Calculated properties

Calculations on Ca1 In2 Sb1 in #123 with r2SCAN+rVV10 yield a Sb 5p electron count per atom (filled states) of 3.7 and an EF-referenced center of mass of the occupied Sb 5p partial DOS of -2.71 eV.